DFT results

Task: estimate the r2SCAN result for a Ru(La) center in glassy La₄₀O₆₀ (mean over sites, Fermi level at the valence band's top, against hcp Ru and double hcp La) (remark: the same calculation in HSE06 failed its lab check; a learned potential made the glass).
Answer: formation energy for q = +3 2.81 eV, formation energy for q = +2 3.02 eV, formation energy for q = +1 4.58 eV, formation energy for q = 0 6.28 eV and formation energy for q = -1 8.59 eV